crystal & symmetry & method & result \\
\hline
Cs2Ga2O(BO3)2 & P2_1/c, No. 14 & r2SCAN meta-GGA & C46 -1.5 GPa \\
Tm2Cu(SO4)2(TeO3)2 & P-1, No. 2 & r2SCAN meta-GGA & C11 139 GPa; C12 26.6 GPa; C13 42.4 GPa; C22 115 GPa; C23 43.0 GPa; C33 93.4 GPa \\
CoMn2V3(PO4)6 & P1 & r2SCAN+U & C44 58.8 GPa; C55 53.7 GPa; C66 56.6 GPa; C14 7.9 GPa; C15 2.6 GPa; C16 2.1 GPa \\
Sb2As & C2/m, No. 12 & r2SCAN+rVV10 & C46 0.5 GPa \\
RhGeS & P2_1, No. 4 & r2SCAN meta-GGA & C46 -19.1 GPa \\
ThCr2Si2-type BaRu2As2 & - & r2SCAN meta-GGA & C11 171 GPa; C12 72.4 GPa; C13 58.1 GPa; C33 91.1 GPa; C44 31.3 GPa; C66 82.6 GPa \\
MnNi4Sb & C2/m, No. 12 & r2SCAN meta-GGA & C46 -5.5 GPa \\
Nb5In & Cmmm & r2SCAN meta-GGA & C11 221 GPa; C12 119 GPa; C13 130 GPa; C22 247 GPa; C23 133 GPa; C33 235 GPa \\
HfPo & P6_3/mmc, No. 194 & r2SCAN meta-GGA & C11 134 GPa; C12 58.1 GPa; C13 69.4 GPa; C33 163 GPa; C44 89.6 GPa \\
Ca2CrTiO6 & P2_1/c, No. 14 & r2SCAN+U & C11 323 GPa; C12 137 GPa; C13 121 GPa; C22 320 GPa; C23 110 GPa; C33 362 GPa \\
CrCoPt2 & P4/mmm & r2SCAN meta-GGA & C11 303 GPa; C12 138 GPa; C13 148 GPa; C33 306 GPa; C44 137 GPa; C66 146 GPa \\
Mg2FeIrO6 & R3, No. 146 & r2SCAN+U & C15 8.4 GPa \\
Cs5FeO4 & P2_1/c, No. 14 & r2SCAN+U+rVV10 & C46 0.7 GPa \\
SrPd5Te2 & Immm, No. 71 & r2SCAN meta-GGA & C44 6.2 GPa; C55 17.7 GPa; C66 11.7 GPa \\
YPt3P & P4mm, No. 99 & r2SCAN meta-GGA & C11 256 GPa; C12 141 GPa; C13 138 GPa; C33 314 GPa; C44 65.3 GPa; C66 98.7 GPa \\
BaRhGe2 & Cmcm, No. 63 & r2SCAN meta-GGA & C44 34.8 GPa; C55 25.0 GPa; C66 37.8 GPa \\
Ti2Pd3Au6 & C2/m, No. 12 & r2SCAN meta-GGA & C46 -1.0 GPa \\
Bi3TaO7 & P-1 & r2SCAN meta-GGA & C45 -19.6 GPa; C46 -1.4 GPa; C56 9.3 GPa \\
alpha-Ti2Se & - & r2SCAN meta-GGA & C11 241 GPa; C12 80.2 GPa; C13 82.2 GPa; C22 228 GPa; C23 96.9 GPa; C33 212 GPa \\
In2Ti2O7 & C2/m, No. 12 & r2SCAN meta-GGA & C46 7.4 GPa \\
SrIr3B2 & P6/mmm & r2SCAN meta-GGA & C11 417 GPa; C12 148 GPa; C13 126 GPa; C33 480 GPa; C44 128 GPa \\
MgH2 & Pbca, No. 61 & r2SCAN meta-GGA & C44 35.1 GPa; C55 29.3 GPa; C66 36.5 GPa \\
MnFeNi4 & C2/m, No. 12 & r2SCAN meta-GGA & C46 -3.2 GPa \\
Sc5Si2S2 & Cmce, No. 64 & r2SCAN meta-GGA & C11 194 GPa; C12 49.8 GPa; C13 58.0 GPa; C22 190 GPa; C23 26.9 GPa; C33 194 GPa \\